Task: estimate the r2SCAN+rVV10 result for hexagonal LaBr<sub>3</sub>(10-10) grown on hexagonal GaS(0001).
Answer: ideal work of separation (W<sub>sep</sub>) 0.145 J/m², shortest distance across the interface 3.46 Å and dipole potential step across the interface 0.0938 eV

Q: What does r2SCAN+rVV10 give for perovskite YScO<sub>3</sub>(001) grown on orthorhombic PbZrO<sub>3</sub>(100)?
A: The ideal work of separation (W<sub>sep</sub>) is 1.11 J/m², the shortest distance across the interface is 2.13 Å and the dipole potential step across the interface is -0.593 eV.

Task: estimate the r2SCAN+rVV10 result for stannite Ag<sub>2</sub>ZnSnS<sub>4</sub>(103) grown on tetragonal AgAlS<sub>2</sub>(103).
Answer: ideal work of separation (W<sub>sep</sub>) 1.48 J/m², shortest distance across the interface 2.24 Å and dipole potential step across the interface -0.978 eV

Task: estimate the r2SCAN+rVV10 result for cubic KCl(110) grown on rhombohedral RbTbS<sub>2</sub>(10-14).
Answer: ideal work of separation (W<sub>sep</sub>) 0.328 J/m², shortest distance across the interface 2.93 Å and dipole potential step across the interface -0.199 eV

Q: What does r2SCAN+rVV10 give for R-3m BaNiF6(10-10) on I4/mmm Ca4P2O(001)?
A: The ideal work of separation (W<sub>sep</sub>) is 2.36 J/m², the shortest distance across the interface is 1.77 Å and the dipole potential step across the interface is 3.20 eV.

Q: What does r2SCAN+rVV10 give for trigonal MgBr<sub>2</sub>(0001) grown on cubic GaAs(110), coincidence cell 3?
A: The ideal work of separation (W<sub>sep</sub>) is 0.163 J/m², the shortest distance across the interface is 3.59 Å and the dipole potential step across the interface is -0.0806 eV.

Q: What does r2SCAN+rVV10 give for tetragonal PbTiO<sub>3</sub>(100) grown on cubic PtP<sub>2</sub>(100)?
A: The ideal work of separation (W<sub>sep</sub>) is 1.26 J/m², the shortest distance across the interface is 1.63 Å and the dipole potential step across the interface is -1.87 eV.

Q: What does r2SCAN+rVV10 give for fcc Au(100) grown on cubic ZnGa<sub>2</sub>O<sub>4</sub>(110), coincidence cell 4 (remark: this method failed a lab check: work of separation)?
A: The ideal work of separation (W<sub>sep</sub>) is 0.982 J/m².

Task: estimate the r2SCAN+rVV10 result for hexagonal TaB<sub>2</sub>(10-11) grown on hexagonal TiB<sub>2</sub>(10-11).
Answer: ideal work of separation (W<sub>sep</sub>) 5.54 J/m², shortest distance across the interface 1.76 Å and contact potential difference Φ(TaB<sub>2</sub>) − Φ(TiB<sub>2</sub>) -0.15 eV

Task: estimate the r2SCAN+rVV10 result for cubic BaNbO<sub>3</sub>(100) grown on C49 ZrSi<sub>2</sub>(010).
Answer: ideal work of separation (W<sub>sep</sub>) 2.46 J/m² and shortest distance across the interface 2.17 Å

Task: estimate the r2SCAN+rVV10 result for C2/m As2Te3(001) on Fm-3m K2SnCl6(110).
Answer: ideal work of separation (W<sub>sep</sub>) 0.144 J/m², shortest distance across the interface 3.19 Å and dipole potential step across the interface 0.00833 eV

Task: estimate the r2SCAN+rVV10 result for rhombohedral CaPdF<sub>6</sub>(12-32) grown on hexagonal MgTe(10-10).
Answer: ideal work of separation (W<sub>sep</sub>) 2.98 J/m², shortest distance across the interface 1.83 Å and dipole potential step across the interface 1.95 eV

Task: estimate the r2SCAN+rVV10 result for rhombohedral PtTe(0001) grown on rhombohedral Ga<sub>2</sub>O<sub>3</sub>(0001) (remark: this method failed a lab check: work of separation).
Answer: ideal work of separation (W<sub>sep</sub>) 0.51 J/m²

Task: estimate the r2SCAN+rVV10 result for hexagonal AlN(11-20) grown on 4H SiC(11-20).
Answer: ideal work of separation (W<sub>sep</sub>) 4.65 J/m², shortest distance across the interface 1.82 Å and dipole potential step across the interface -1.70 eV

Q: What does r2SCAN+rVV10 give for Pnma MoO3(100) on I41/amd TiO2(112)?
A: The ideal work of separation (W<sub>sep</sub>) is 0.52 J/m², the shortest distance across the interface is 2.35 Å and the dipole potential step across the interface is -1.07 eV.

Task: estimate the r2SCAN+rVV10 result for rock-salt KF(100) grown on cubic SrO(100), coincidence cell 2.
Answer: ideal work of separation (W<sub>sep</sub>) 0.269 J/m², shortest distance across the interface 2.79 Å and dipole potential step across the interface -0.635 eV

Task: estimate the r2SCAN+rVV10 result for R-3m NaInSe2(10-14) on F-43m ZnSe(110).
Answer: ideal work of separation (W<sub>sep</sub>) 0.482 J/m², shortest distance across the interface 2.57 Å and dipole potential step across the interface -1.06 eV

Q: What does r2SCAN+rVV10 give for the Ru(0001)–LiGaO<sub>2</sub>(010) interface (remark: this method failed a lab check: a work of adhesion's change between two substrates)?
A: The separation work is 1.73 J/m², the work of adhesion (lesser of the work of separation and twice the metal surface energy) is 1.73 J/m² and the equilibrium wetting angle θ<sub>eq</sub> is 118 degrees.

Task: estimate the r2SCAN+rVV10 result for hexagonal SrAg<sub>5</sub>(0001) grown on rhombohedral B<sub>6</sub>P(0001) (remark: this method failed a lab check: work of separation).
Answer: ideal work of separation (W<sub>sep</sub>) 2.36 J/m²

Task: estimate the r2SCAN+rVV10 result for Pm-3m Mg3NF3(100) on R-3m RbSmS2(0001).
Answer: ideal work of separation (W<sub>sep</sub>) 0.38 J/m², shortest distance across the interface 2.64 Å and dipole potential step across the interface 1.16 eV

Q: What does r2SCAN+rVV10 give for cubic ZrRh<sub>3</sub>(110) grown on hexagonal Hf<sub>5</sub>Si<sub>3</sub>(10-10)?
A: The ideal work of separation (W<sub>sep</sub>) is 5.72 J/m², the shortest distance across the interface is 2.30 Å and the contact potential difference Φ(ZrRh<sub>3</sub>) − Φ(Hf<sub>5</sub>Si<sub>3</sub>) is 0.65 eV.

Q: What does r2SCAN+rVV10 give for cubic CuBr(110) grown on rocksaline MgMoN<sub>2</sub>(10-12)?
A: The ideal work of separation (W<sub>sep</sub>) is 0.849 J/m², the shortest distance across the interface is 1.88 Å and the dipole potential step across the interface is 0.250 eV.

Q: What does r2SCAN+rVV10 give for tetragonal Sn(100) grown on cubic FeCo(110)?
A: The ideal work of separation (W<sub>sep</sub>) is 2.55 J/m², the shortest distance across the interface is 2.50 Å and the contact potential difference Φ(Sn) − Φ(FeCo) is -0.926 eV.

Task: estimate the r2SCAN+rVV10 result for CsCl-type TmTl(111) grown on α-Ti<sub>3</sub>AlC<sub>2</sub>(0001).
Answer: ideal work of separation (W<sub>sep</sub>) 2.84 J/m², shortest distance across the interface 2.91 Å and contact potential difference Φ(TmTl) − Φ(Ti<sub>3</sub>AlC<sub>2</sub>) -0.62 eV

Q: What does r2SCAN+rVV10 give for cubic MgAu(110) grown on hexagonal Zr<sub>5</sub>Al<sub>3</sub>C(10-10)?
A: The ideal work of separation (W<sub>sep</sub>) is 2.79 J/m², the shortest distance across the interface is 2.53 Å and the contact potential difference Φ(MgAu) − Φ(Zr<sub>5</sub>Al<sub>3</sub>C) is -0.59 eV.

Task: estimate the r2SCAN+rVV10 result for Im-3m Ta(100) on I23 Bi12SiO20(100), fit 3 (remark: this method failed a lab check: work of separation).
Answer: ideal work of separation (W<sub>sep</sub>) 3.79 J/m²

Task: estimate the r2SCAN+rVV10 result for P4/nmm PrSF(001) on I4/mmm Ba4Sb2O(001).
Answer: ideal work of separation (W<sub>sep</sub>) 0.44 J/m², shortest distance across the interface 3.06 Å and dipole potential step across the interface 0.53 eV

Task: estimate the r2SCAN+rVV10 result for C15 YNi<sub>2</sub>(100) grown on hexagonal Mg(0001).
Answer: ideal work of separation (W<sub>sep</sub>) 2.12 J/m², shortest distance across the interface 2.42 Å and contact potential difference Φ(YNi<sub>2</sub>) − Φ(Mg) 0.144 eV

Q: What does r2SCAN+rVV10 give for palmierite-type Ba<sub>3</sub>P<sub>2</sub>O<sub>8</sub>(0001) grown on cubic Si(110)?
A: The ideal work of separation (W<sub>sep</sub>) is 0.238 J/m², the shortest distance across the interface is 3.40 Å and the dipole potential step across the interface is -0.943 eV.

Q: What does r2SCAN+rVV10 give for hexagonal InGaO<sub>3</sub>(11-20) grown on tetragonal AgGaS<sub>2</sub>(101)?
A: The ideal work of separation (W<sub>sep</sub>) is 1.06 J/m², the shortest distance across the interface is 1.79 Å and the dipole potential step across the interface is -1.36 eV.

Task: estimate the r2SCAN+rVV10 result for F-43m SiC(110) on Cc Cu2GeS3(010), fit 2.
Answer: ideal work of separation (W<sub>sep</sub>) 2.04 J/m², shortest distance across the interface 1.80 Å and dipole potential step across the interface -0.146 eV

Task: estimate the r2SCAN+rVV10 result for the Ag(111)–Sn-ended Zr<sub>2</sub>SnC(0001) interface.
Answer: separation work 1.95 J/m², work of adhesion (lesser of the work of separation and twice the metal surface energy) 1.95 J/m², equilibrium wetting angle θ<sub>eq</sub> 55 degrees and equilibrium interfacial distance d<sub>0</sub> 2.49 Å